Calculated properties

Q: What does r²SCAN+DMFT at 600 K with a fixed double counting give for DyFe2B6 (Immm, orthorhombic) (double counting: fixed, bands: r2scan, kelvin: 600, wavelength: 5000) (remark: 4f levels left out)?
A: The energy gap of the paramagnetic phase in the DMFT optical-response calculation is 0.0 eV, the reflectance at a wavelength of 5000 nm from dynamical mean-field theory is 79 %, the DMFT absorption coefficient at 5000 nm is 21.3 per μm, the ratio of DMFT to DFT optical spectral weight up to 0.5 eV is 91 %, the share of incident solar energy absorbed by a flat surface in DMFT is 46 % and the DMFT luminous transmittance of a 10 nm thick metallic film is 32 %.

Task: estimate the r²SCAN+DMFT at 600 K with no U on the anions result for NaRuO2 (C2/m, monoclinic) (double counting: following, bands: r2scan, kelvin: 600, wavelength: 633).
Answer: energy gap of the paramagnetic phase in the DMFT optical-response calculation 0.0 eV, reflectance at a wavelength of 633 nm from dynamical mean-field theory 13 %, DMFT absorption coefficient at 633 nm 6.1 per μm, ratio of DMFT to DFT optical spectral weight up to 0.5 eV 74 %, α_sol (flat metal surface, DMFT) 79 % and daylight transmittance at a film thickness of 10 nm from dynamical mean-field theory 85 %